Within r2SCAN meta-GGA, hexagonal NiHfP (space group No. 187) (remark: metallic, and in good metals electrons carry most of the heat) is found to have an electronic part of the thermal conductivity at 300 K derived from the electrical resistivity via the W–F law of 16 W/m·K, a ratio of bulk modulus to shear modulus of 1.89, a speed of longitudinal sound waves of 5.66 km s⁻¹, a S-wave velocity V_S of 3.15 km s⁻¹, a mean sound speed of 3.51 km s⁻¹, a Debye characteristic temperature of 430 K and a κ_ph,min of 1.1 W/m·K.

Y3As2S (space group Immm) was studied in r2SCAN meta-GGA, where its 4d-projected electron count per Y site in the occupied bands equals 2.0, its 4s-projected electron count per As site in the occupied bands equals 1.5, its As 4s-band center vs. E_F (occupied states) equals -11.33 eV, its 4p-projected electron count per As site in the occupied bands equals 4.0, its As 4p-band center vs. E_F (occupied states) equals -3.21 eV and its 3p-projected electron count per S site in the occupied bands equals 4.7.

Within r2SCAN meta-GGA, tetragonal Pt4B (space group No. 141) is found to have a distance between the nearest platinum and boron atoms of 2.03 angstrom.

tetragonal NiNbSi (space group No. 129) was studied in HSE06 hybrid DFT (remark: doubtful: the k-mesh, or the interpolation on it, may be too coarse), where its DOS near E_F (about ±0.4 eV) equals 0.546 states/eV per atom.

monoclinic AlZn2Ag6 (space group No. 15) was studied in r2SCAN meta-GGA, where its 4d-projected electron count per Ag site in the occupied bands equals 9.8, its Ag 4d-band center vs. E_F (occupied states) equals -5.32 eV, its 3d-projected electron count per Zn site in the occupied bands equals 10, its Zn 3d-band center vs. E_F (occupied states) equals -7.79 eV, its 3p-projected electron count per Al site in the occupied bands equals 2.7 and its Al 3p-band center vs. E_F (occupied states) equals -3.63 eV.

C14H19CrNO2S2 (space group P-1) was studied in r2SCAN+rVV10, where its electron effective mass equals 10.00 m_0.

Within r2SCAN meta-GGA, the orthorhombic GaZn3Ti4 (0 1 0) surface (space group No. 47) (terminated by Ti2Zn2 over Ti2ZnGa) is found to have a WF of 3.95 eV.

The 119Sn Mössbauer spectrum of orthorhombic SnCdAg2Se2S2 (space group No. 42) was studied in r2SCAN+rVV10, where its Sn isomer shift relative to CaSnO3 or SnO2 equals 1.55 mm/s, its Sn quadrupole splitting equals 0.09 mm/s, its electric field gradient V_zz at Sn equals -1.10 ×10²¹ V/m² and its tin electric field gradient (EFG) asymmetry parameter equals 0.06.

Within r2SCAN+rVV10, a L21 Co2FeAl(100)/C49 ZrSi2(010) junction is found to have a work of interfacial separation of 5.11 J m⁻², a shortest nearest-neighbor distance across the interface of 2.15 angstrom and a contact potential difference Φ(Co2FeAl) − Φ(ZrSi2) of -1.19 eV.

Within DFT (PBEsol), orthorhombic Al4AuPt5Ca2 (space group No. 65) (+1.5% uniaxial strain parallel to [001]) is found to have a cell parameter a of 5.534 angstrom, a b-axis length of 9.633 angstrom, a c lattice constant of 8.001 angstrom, a volumetric mass density of 10.59 g/cm3, an average distance from each atom to its closest neighbor of 2.651 angstrom and a minimum first-shell distance around Au of 2.614 angstrom.

orthorhombic Al2Cs2As2O7 (space group No. 44) was studied in HSE06 hybrid DFT, where its theoretical minimum direct band gap equals 4.94 eV and its theoretical band gap including spin-orbit coupling equals 4.85 eV.

Within r2SCAN meta-GGA, Y2O2Se (space group I4/mmm) is found to have an electron effective mass of 2.80 m_0.